Calculations on holes in scheelite-type KIO4 with HSE06 + SOC (remark: The holes are so heavy that they may hop rather than move in bands, which the calculation assumes) yield a S (300 K, doping 1e+18 cm⁻³) of 850 uV/K, a S (300 K, doping 1e+19 cm⁻³) of 652 uV/K, a S (300 K, doping 1e+20 cm⁻³) of 453 uV/K and a S (300 K, doping 1e+21 cm⁻³) of 254 uV/K.

Calculations on holes in Ti9SnO20 [C2/m] with r2SCAN + SOC yield a S (300 K, doping 1e+18 cm⁻³) of 581 uV/K, a S (300 K, doping 1e+19 cm⁻³) of 383 uV/K, a S (300 K, doping 1e+20 cm⁻³) of 193 uV/K and a S (300 K, doping 1e+21 cm⁻³) of 54 uV/K.